r2SCAN meta-GGA predicts that Sc6MnIr5 (Cmmm) has an energy above hull of 15 meV/atom, a cohesive energy of 6.21 eV/atom, a states at Fermi level of 0.30 per eV per atom, an unenhanced Sommerfeld coefficient of 8.5 mJ/(mol K²), a density of 10.49 g/cm³ and a formation energy with spin-orbit coupling of -0.938 eV/atom.
PET-OMAD-S (machine-learned potential) predicts that pyrite-type N2Si has a lowest optical phonon at the zone centre (negative if imaginary) of 400.9 cm⁻¹, a mean linear thermal expansion coefficient at 300 K of 3.660 10⁻⁶/K, a mean Grüneisen parameter at 300 K of 1.349, a heat capacity at constant pressure at 300 K of 36.39 J/(mol K) and an entropy at 298.15 K of 18.498 J/(mol K).